Calculated properties

Crystal; Symmetry; Theory; Vibrational free energy at 50 K [meV/atom]; Vibrational free energy at 100 K [meV/atom]; Vibrational free energy at 200 K [meV/atom]; Vibrational free energy at 298 K [meV/atom]; Vibrational free energy at 600 K [meV/atom]; Vibrational free energy at 1000 K [meV/atom]
SnMg₂GeN₄; Pmn2₁, orthorhombic; DFT-r2SCAN; 78; 77; 71; 58; -15; -165
FeCaF₄; C2/c, monoclinic; r2SCAN+U; 47; 45; 33; 12; -92; -288
ZrFeSi; Pnma; DFT-r2SCAN; 44; 43; 31; 9; -97; -296
BiInPd₂Zr₂; I-42d, tetragonal; DFT-r2SCAN; 26; 21; 0.0; -33; -178; -429
CdS; R3m; r2SCAN+rVV10; 31; 25; 3; -30; -174; -423
BiYO₄; P2₁/c, monoclinic; DFT-r2SCAN; 60; 58; 48; 30; -63; -242
Rb2MnU3O11; R-3c; r2SCAN+U; 54; 51; 38; 17; -88; -283
HfMgLa₂O₆; P2₁/c, monoclinic; DFT-r2SCAN; 58; 56; 45; 26; -70; -253
PrLuO3; Pnma; DFT-r2SCAN; 53; 50; 37; 16; -88; -283
Ba₂NaIO₆; Fm-3m, cubic; DFT-r2SCAN; 59; 56; 44; 23; -78; -268
CaVP2O7; P-1; r2SCAN+U; 91; 90; 83; 70; -3; -150
MgW4O12; P1; r2SCAN+U; 71; 70; 61; 46; -37; -201
Cs4KLiGa2F12; R-3m; DFT-r2SCAN; 41; 36; 18; -10; -137; -364
A15 GaV₃; -; DFT-r2SCAN; 37; 35; 21; -3; -119; -333
Rb2CoSe2; Ibam; r2SCAN+rVV10; 19; 12; -17; -58; -227; -512
Sr4Bi2O; I4mm; r2SCAN+rVV10; 21; 14; -14; -54; -219; -497